First-principles data

Formula & Symmetry & Theory & Result & measured \\
\hline
szomolnokite (FeSO4·H2O) & - & r2SCAN+U & Néel temperature TN 21 K; mean-field transition temperature TMF 32 K; θCW -28 K; width of the magnon spectrum 4.3 meV; maximum spin-wave velocity 1.9 km s⁻¹; minimum magnon velocity v_min 1.4 km s⁻¹ & Néel temperature 29.6 K (szomolnokite, magnetic order-disorder transition, Mössbauer spectroscopy) \\
CrPdRh2 & P4/mmm & r2SCAN & Néel temperature TN 843 K; mean-field transition temperature TMF 1340 K; width of the magnon spectrum 317 meV; maximum spin-wave velocity 77 km s⁻¹ & - \\
CrPSe4 & C2/m & r2SCAN+rVV10 & Néel temperature TN 58 K; mean-field transition temperature TMF 145 K; θCW 145 K; width of the magnon spectrum 50 meV & - \\
AsCr2S6Tl2 & C2/m & r2SCAN & Néel temperature TN 573 K; mean-field transition temperature TMF 1080 K; θCW 1070 K; width of the magnon spectrum 343 meV & - \\